Computed values

| Compound | Space group | Case | Functional | Surface relaxation Δz of the outer O atoms (relative to the slab center, outward positive) [angstrom] |
|---|---|---|---|---|
| carbon dioxide | P4_2/mnm | (1 0 0)-oriented surface, O termination above C | r2SCAN+rVV10 | 0.11 |